triclinic BrF₆HgP (P1, #1), isolated sheet, layer count 2 | r²SCAN+D3(BJ) (remark: doubtful) | valence band maximum below the vacuum level: 10.21 eV
CdZnTe2 (Cm), (30-1) surface, ending in CdZnTe2 over CdZnTe2, from the bulk band edges | hybrid DFT (HSE06) | valence band maximum below the vacuum level: 5.67 eV
orthorhombic Ca₃InP₃ (Pnma, #62), (101)-oriented surface, Ca termination above Ca, P and P, from the bulk band edges | hybrid DFT (HSE06) | valence band maximum below the vacuum level: 3.02 eV
orthorhombic Mg₂OS (Pmmn, #59), (101)-oriented surface, S termination above MgO, from the bulk band edges | hybrid DFT (HSE06) | valence band maximum below the vacuum level: 6.58 eV